DFT results

With r²SCAN, we obtain for CsTaSe3 (cesium tantalum selenide) (P63mc) a cell volume (10 atoms) of 316.9 Å³.
Calculations on marcasite iron disulphide with MACE-MPA-0 (machine-learned potential) yield a cell volume (Z = 2) of 80.07 Å³.
With r²SCAN, we obtain for intermetallic Ta3NbCo2 (Fmm2) a cell volume of 367.7 Å³ and a number of formula units Z of 4.
With LDA, we obtain for 3R-tantalum(IV) sulfide a cell volume (hexagonal axes) of 163.6 Å³ and a number of atoms in the cell of 9.
With r²SCAN, we obtain for Fe2Sb3 (R-3c) (remark: doubtful) a cell volume (hexagonal axes, 30 atoms) of 627.2 Å³.
With PET-OMAD-S (machine-learned potential), we obtain for intermetallic MgZr3 (Pmmn) a cell volume of 174.4 Å³, a number of formula units Z of 2 and a volume per atom of 21.80 Å³.
With r²SCAN, we obtain for C3In2N6 (P-31c) a cell volume (Z = 2) of 252.8 Å³ and a volume per atom of 11.49 Å³.
Calculations on SrGaAlSe4 (P4/nbm) with r2SCAN+D3(BJ)-ATM yield a cell volume (14 atoms) of 371.9 Å³.
Calculations on Ti2Ge (titanium germanide) (P4/nmm) with rev-vdW-DF2 yield a cell volume (Z = 2) of 96.68 Å³.
Calculations on Ba2SrCdS4 (barium strontium cadmium sulfide) (P2/m) with AM05 yield a cell volume of 221.4 Å³ and a number of atoms in the cell of 8.
Calculations on xenon (Fm-3m) with HSE06+D3 yield a cell volume of 289.5 Å³ and a number of atoms in the cell of 4.
With GFN1-xTB (tight binding), we obtain for zinc-blende boron phosphide (F-43m) a cell volume (Z = 4) of 95.75 Å³.